First-principles data

Task: estimate the HSE06+D3 result for N2O [Pnma].
Answer: cell volume V 192.8 Å³ and number of formula units Z 4